Simulation summary

According to r²SCAN+rVV10, La<sub>8</sub>Sb<sub>4</sub>AsTe<sub>3</sub> (R-3m, No. 166) has a reflectance at 450 nm of 33 %, a reflectance at 550 nm of 34 %, a reflectance at 633 nm of 31 % and a reflectance at 650 nm of 30 %.

According to r²SCAN, Ca<sub>2</sub>Rh<sub>2</sub>ZnSn<sub>3</sub> (Cm, No. 8) has a reflectance at 450 nm of 43 %, a reflectance at 550 nm of 45 %, a reflectance at 633 nm of 49 % and a reflectance at 650 nm of 50 %.

According to r²SCAN, Mg<sub>2</sub>Pd<sub>4</sub>Cu<sub>2</sub>B (I4/mmm, No. 139) has a reflectance at 450 nm of 48 %, a reflectance at 550 nm of 61 %, a reflectance at 633 nm of 62 % and a reflectance at 650 nm of 61 %.

According to r²SCAN, NdCo2B2 (I4/mmm) has a reflectance at 450 nm of 41 %, a reflectance at 550 nm of 50 %, a reflectance at 633 nm of 53 % and a reflectance at 650 nm of 53 %.

According to r²SCAN, YNiZn<sub>2</sub> (Cmcm, No. 63) has a reflectance at 450 nm of 55 %, a reflectance at 550 nm of 62 %, a reflectance at 633 nm of 65 % and a reflectance at 650 nm of 66 %.

At the r²SCAN level, β-TiFeH (Pmma, No. 51) shows a reflectance at 450 nm of 49 %, a reflectance at 550 nm of 46 %, a reflectance at 633 nm of 45 % and a reflectance at 650 nm of 45 %.

According to r²SCAN, Ti<sub>2</sub>TaNb (P4/mmm, No. 123) has a reflectance at 450 nm of 49 %, a reflectance at 550 nm of 43 %, a reflectance at 633 nm of 52 % and a reflectance at 650 nm of 54 %.

According to r²SCAN, BaCu<sub>3</sub>P<sub>3</sub> (Pm-3n, No. 223) has a reflectance at 450 nm of 12 %, a reflectance at 550 nm of 66 %, a reflectance at 633 nm of 74 % and a reflectance at 650 nm of 73 %.

At the r²SCAN level, Cu<sub>7</sub>Ag (C2/m, No. 12) shows a reflectance at 450 nm of 58 %, a reflectance at 550 nm of 68 %, a reflectance at 633 nm of 73 % and a reflectance at 650 nm of 75 %.

At the r²SCAN level, Rh<sub>5</sub>Ir (Cmmm, No. 65) shows a reflectance at 450 nm of 77 %, a reflectance at 550 nm of 82 %, a reflectance at 633 nm of 82 % and a reflectance at 650 nm of 82 %.

At the r²SCAN level, SrMg<sub>4</sub>Au<sub>5</sub> (P4/mmm, No. 123) shows a reflectance at 450 nm of 81 %, a reflectance at 550 nm of 79 %, a reflectance at 633 nm of 71 % and a reflectance at 650 nm of 71 %.

At the r²SCAN level, Mg<sub>2</sub>Zn<sub>3</sub>Ga<sub>8</sub> (C2/m, No. 12) shows a reflectance at 450 nm of 75 %, a reflectance at 550 nm of 74 %, a reflectance at 633 nm of 73 % and a reflectance at 650 nm of 72 %.

According to r²SCAN, SrIrGa (P4/nmm, No. 129) has a reflectance at 450 nm of 37 %, a reflectance at 550 nm of 50 %, a reflectance at 633 nm of 54 % and a reflectance at 650 nm of 55 %.

At the r²SCAN level, YPd<sub>6</sub>Ga<sub>4</sub> (P-6m2, No. 187) shows a reflectance at 450 nm of 51 %, a reflectance at 550 nm of 49 %, a reflectance at 633 nm of 56 % and a reflectance at 650 nm of 57 %.

According to r²SCAN+rVV10, PtAuBi<sub>6</sub> (R-3, No. 148) has a reflectance at 450 nm of 69 %, a reflectance at 550 nm of 70 %, a reflectance at 633 nm of 74 % and a reflectance at 650 nm of 75 %.

At the r²SCAN level, Rh<sub>2</sub>Pt<sub>6</sub>Sn (P4<sub>2</sub>/mnm, No. 136) shows a reflectance at 450 nm of 63 %, a reflectance at 550 nm of 67 %, a reflectance at 633 nm of 69 % and a reflectance at 650 nm of 70 %.

According to r²SCAN, SrPt (Pnma) has a reflectance at 450 nm of 44 %, a reflectance at 550 nm of 43 %, a reflectance at 633 nm of 46 % and a reflectance at 650 nm of 46 %.

According to r²SCAN, Sc<sub>2</sub>Ta (C2/m, No. 12) has a reflectance at 450 nm of 56 %, a reflectance at 550 nm of 59 %, a reflectance at 633 nm of 58 % and a reflectance at 650 nm of 58 %.

According to r²SCAN, CaP<sub>5</sub> (P2<sub>1</sub>/m, No. 11) has a reflectance at 450 nm of 32 %, a reflectance at 550 nm of 30 %, a reflectance at 633 nm of 31 % and a reflectance at 650 nm of 33 %.

At the r²SCAN level, Sc<sub>3</sub>PdAl<sub>3</sub>Si<sub>2</sub> (P-62m, No. 189) shows a reflectance at 450 nm of 50 %, a reflectance at 550 nm of 52 %, a reflectance at 633 nm of 51 % and a reflectance at 650 nm of 50 %.

According to r²SCAN+rVV10, SrZn2Sb2 (Amm2) has a reflectance at 450 nm of 50 %, a reflectance at 550 nm of 43 %, a reflectance at 633 nm of 39 % and a reflectance at 650 nm of 39 %.

At the r²SCAN level, Rh4Zn3As (P4/mmm) shows a reflectance at 450 nm of 54 %, a reflectance at 550 nm of 53 %, a reflectance at 633 nm of 52 % and a reflectance at 650 nm of 52 %.

According to r²SCAN, rock-salt dysprosium monosulfide has a reflectance at 450 nm of 51 %, a reflectance at 550 nm of 82 %, a reflectance at 633 nm of 89 % and a reflectance at 650 nm of 89 %.

At the r²SCAN level, TiVFe4 (F-43m) shows a reflectance at 450 nm of 53 %, a reflectance at 550 nm of 62 %, a reflectance at 633 nm of 65 % and a reflectance at 650 nm of 64 %.